Computed values

According to r2SCAN+U, CaFeTaO5 (#15) (remark: elastically unstable) has an elastic stiffness constant C46 of 49.6 GPa.
According to optB86b-vdW, Ni4InGe3 (#229) (lattice fixed to that of Ni4AlGe3) has a magnetic moment of 0.00 μB per atom.